First-principles data

With PBE, we obtain for the lithium beryllium boride LiBe₃B₂ (space group P6/mmm) a ΔEf of 0.2 eV/atom.

Calculations on rock-salt CsBr (ISPIN = 1) with r2SCAN yield a mass density of 3.61 g/cm3 and an energy of cohesion of 3.03 eV/atom. In experiments on CsBr (CsCl structure, Pm-3m), the density is 4.456 g/cm³. In experiments on CsBr (Pm-3m), the cohesive energy is 143.4 kcal/mol (298 K).

With r2SCAN, we obtain for the lithium calcium cadmium oxide Li₆CaCd₂O₆ (space group R3̄) a magnetization M of 0.0 μ_B/atom.

Calculations on the potassium cobalt fluoride K₅Co₂F₁₂ (space group C2/m) with r2SCAN+U (remark: the magnetic order is undecided) yield a max. atomic moment of 0.92 μ_B and a magnetization of 0.04 T.